LiIrSe2 (R-3m, rhombohedral) / BEEF-vdW / elastic Debye temperature 224.0 K
BaMgAsH (P4/nmm) / HSE06 / elastic Debye temperature 288.2 K
CuAl2AsS2 (I-4m2, tetragonal) / LDA / elastic Debye temperature 391.3 K
HfTiMnNi (P4mm, tetragonal) / HSE06 / elastic Debye temperature 385.1 K
YInCO (P63mc) / PBEsol / elastic Debye temperature 449.2 K
Sn5Si3 (Pm, monoclinic) / MACE-MPA-0 (machine-learned potential) / elastic Debye temperature 233.8 K